We ran r²SCAN on trigonal Si₃Sn [P3m1] and found that its unit-cell volume is 93.99 Å³ and its number of formula units Z is 1.